CsCl-type YTl by PBE => unit cell volume (Z = 1) 55.00 Å³